Simulation summary

Formula  Space group  Case  Method  Result
GaOCl  Pmmn  at 600 K  r²SCAN+rVV10  phonon frequency below which 50% of the heat is carried 61 1/cm; phonon frequency below which 90% of the heat is carried 253 1/cm
HfGe2MoTe3O2F16  P1, triclinic  -  HSE06  calculated VBM–CBM gap 2.85 eV